| crystal | symmetry | functional | states at the Fermi level per eV per atom of its element (Ag 4d) | states at the Fermi level per eV per atom of its element (Zn 3d) | states at the Fermi level per eV per atom of its element (Sb 5s) | states at the Fermi level per eV per atom of its element (Sb 5p) |
|---|---|---|---|---|---|---|
| orthorhombic Mg₂Ag₇ZnSb₂ | #65 | DFT-r2SCAN | 0.045 | 0.007 | 0.028 | 0.75 |